{"compound": "AgCdAlTe3 (silver cadmium aluminum telluride)", "space_group": "Cm, no. 8", "method": "r2SCAN+rVV10 and r2SCAN", "centre wavenumber of the strongest Raman band [cm-1]": 122, "strongest Raman peak area as % of total spectral area": 28, "scattering efficiency per unit path length and solid angle of the strongest Raman peak [×10⁻⁹ per cm per sr]": 1300, "spectrally integrated Raman efficiency (all bands) [×10⁻⁹ per cm per sr]": 4500, "mean ε∞": 7.70}
{"compound": "Ba2Sn2Sb2As", "space_group": "C2/m, no. 12", "method": "r2SCAN+rVV10", "optical reflectivity R at 450 nm [%]": 50, "optical reflectivity R at 550 nm [%]": 42, "optical reflectivity R at 633 nm [%]": 39, "optical reflectivity R at 650 nm [%]": 40}
{"compound": "Ca2LaCBi", "space_group": "P4/mmm", "method": "r2SCAN+rVV10", "absorptive part of the interband relative permittivity at 0.5 eV": 2.3, "absorptive part of the interband relative permittivity at 0.75 eV": 4.9, "absorptive part of the interband relative permittivity at 1 eV": 7.3, "absorptive part of the interband relative permittivity at 1.25 eV": 7.3, "absorptive part of the interband relative permittivity at 1.5 eV": 6.3, "absorptive part of the interband relative permittivity at 2 eV": 7.6}
{"compound": "TiNiSi2 (titanium nickel silicide)", "space_group": "P4/nmm, no. 129", "method": "HSE", "N(E) within ~0.2 eV of EF [states/eV per atom]": 0.409}
{"compound": "CaSi(BO3)2", "space_group": "R-3, no. 148", "system": "B_Si, growth conditions most conducive to defect formation", "method": "r2SCAN with HSE06 band edges", "remark": "further charges may be stable", "ΔEf(q = +3) with the Fermi energy at the VBM [eV]": -0.39, "ΔEf(q = +2) with the Fermi energy at the VBM [eV]": 0.12, "ΔEf(q = +1) with the Fermi energy at the VBM [eV]": 1.68, "ΔEf(q = 0) with the Fermi energy at the VBM [eV]": 3.92, "ΔEf(q = -1) with the Fermi energy at the VBM [eV]": 5.98}
{"compound": "Y10In3As3 (yttrium indium arsenide)", "space_group": "P-62m, no. 189", "method": "r²SCAN", "average Bader volume per Y atom [Å3]": 19.6, "average Bader volume per In atom [Å3]": 40.0, "average Bader volume per As atom [Å3]": 35.4}
{"compound": "C24H38Cu4I6N4O4", "space_group": "P-1, no. 2", "method": "r2SCAN+rVV10", "ΔE(VB1–VB2) [eV]": 0.19}
{"compound": "Sr-Ir-Zn-Sn compound Sr2Ir3ZnSn4", "space_group": "P-4m2, no. 115", "system": "193Ir Mössbauer spectrum", "method": "r²SCAN", "site-averaged isomer shift δIS (rel. to Ir metal) [mm/s]": 0.10}
{"compound": "half-Heusler ScPdSb", "space_group": "F-43m", "system": "Ge on Sb's site", "method": "HSE", "E(-1/0) - E_VBM [eV]": 0.02, "E_CBM - E(-1/0) [eV]": 0.45}
{"compound": "Ac3MnAlS7", "space_group": "P63", "method": "r²SCAN", "size of the spin moment per manganese atom with spin-orbit interaction included [Bohr magnetons]": 4.30}
{"compound": "Mo-Cr-Al compound MoCrAl", "space_group": "I4mm, no. 107", "method": "r²SCAN", "remark": "metallic, and in good metals electrons carry most of the heat", "ratio of bulk modulus to shear modulus": 1.48, "longitudinal wave velocity [km s⁻¹]": 6.67, "transverse sound velocity [km s⁻¹]": 3.97, "vm [km s⁻¹]": 4.40, "θD [K]": 540, "theoretical minimum κL [W m-1 K-1]": 1.4}
{"compound": "P4/mmm SrNb4O6(001) on top of P-4m2 InGaAs2(001) [zincblende (100)]", "method": "r2SCAN+rVV10", "d_min (film–substrate) [angstrom]": 1.96, "interface dipole [eV]": -2.36}